Calculated properties

Within r2SCAN+rVV10, V6AuSi (Pm-3, cubic) is found to have a calculated band gap of 0.00 eV.
ZrTaNbMoS8 (Pmm2, orthorhombic) was studied in r2SCAN+rVV10, where its density of states within about 0.4 eV of the Fermi level equals 0.366 states/eV per atom, its spin polarisation near the Fermi level equals 20.34 % and its largest spin moment on one atom equals 0.439 μB.
Cs2NaNbOCl5 (I4mm, tetragonal) was studied in DFT-r2SCAN, where its volume equals 26.9 Å³/atom.
The (10-1) surface of CaMn2Bi2 (P21/m) (ending in Bi over Mn, from the bulk band edges) was studied in DFT-r2SCAN, where its surface electron affinity equals 3.54 eV.
Within DFT-HSE06, Li2AgAs (P63/mmc, hexagonal) is found to have an elastic constant C33 of 87.54 GPa, an elastic constant C44 of 17.46 GPa, a Poisson's ratio (Hill average) of 0.280, a longitudinal speed of sound in a polycrystal of 4.144 km/s, a transverse speed of sound in a polycrystal of 2.291 km/s and an elastic Debye temperature of 295.0 K.
La6PdIn2 (P-62m, hexagonal) was studied in DFT-r2SCAN, where its density equals 6.65 g/cm³.
The (11-20) surface of AlB3P2As2 (P3m1) (6.7 Å film) was studied in vdW-DF, where its surface electron affinity equals 4.26 eV.
Within PET-OMat-S (machine-learned potential), TaNb2WGa2 (P4mm, tetragonal) ((1,1) superlattice) is found to have an energy of formation of -0.10 eV/atom.
CsFe2Se3 (Cmcm) was studied in r2SCAN+SOC, where its orbital moments (spins along [1 0.03 0], Fe) equals 0.058 μB and its orbital moments (spins along [−0.04 1 0], Fe) equals 0.056 μB.
Within DFT-r2SCAN, NpH2 (Fm-3m) is found to have a largest spin moment within a sphere of 3.26 μB.
Within DFT-r2SCAN, LaYFe2Si2 (P4mm, tetragonal) is found to have a mean Bader charge (La) of 1.23 e, a mean Bader charge (Y) of 1.50 e, a mean Bader charge (Fe) of -0.17 e and a mean Bader charge (Si) of -1.19 e.
SrIn6 (P4/nbm) was studied in DFT-r2SCAN, where its permittivity at 633 nm (ε1) equals -9.2 and its permittivity at 633 nm (ε2) equals 33.